First-principles data

nickel palladium oxide (Ni5Pd3O12) [R3]
functional: r2SCAN+U
remark: the magnetic order is undecided
total spin moment: 0.00 μB per formula unit

LaGeSi [I41md]
functional: r2SCAN meta-GGA
total spin moment: 0.00 μB per formula unit

Mn2AlB2 MAB phase
functional: PW91
remark: other calculations of this phase find no net moment
total spin moment: 0.56 μB per formula unit

GeCr2SiTe6 [R3]
functional: rVV10
remark: another spin order may be lower
total spin moment: 6.0 μB per formula unit

intermetallic Sr3Y2Pd5 [P4/mmm]
functional: r2SCAN meta-GGA
total spin moment: 0.00 μB per formula unit

InMnVBr6 [P312]
functional: r2SCAN meta-GGA
remark: another spin order may be lower
total spin moment: 7.03 μB per formula unit

In2Al3Sb5 [I-4m2]
functional: r2SCAN+rVV10
total spin moment: 0.00 μB per formula unit

nickel niobium oxide (NiNbO3) [R-3c]
functional: SCAN
remark: another spin order may be lower
total spin moment: 1.0 μB per formula unit

NaNbNF3 [Cmc2_1]
functional: r2SCAN+rVV10
total spin moment: 0.00 μB per formula unit

BaMgTe2 [Pnma]
functional: r2SCAN meta-GGA
total spin moment: 0.00 μB per formula unit

lanthanum bismuth iridium oxide (LaBiIrO6) [Pc]
functional: r2SCAN meta-GGA
total spin moment: 0.00 μB per formula unit

sodium barium arsenide (NaBaAs) [P6_3/mmc]
functional: HSE06 hybrid DFT
total spin moment: 0.00 μB per formula unit

intermetallic YZn12 [I4/mmm]
functional: GGA-PBE
total spin moment: 0.00 μB per formula unit

MgMnCoPt [F-43m]
functional: LDA (VWN)
remark: another spin order may be lower
total spin moment: 4.32 μB per formula unit

GaOF [Cmmm]
functional: HSE06 hybrid DFT
total spin moment: 0.00 μB per formula unit

FeCoPt2 [P4/mmm]
functional: v2-sregTM
total spin moment: 5.67 μB per formula unit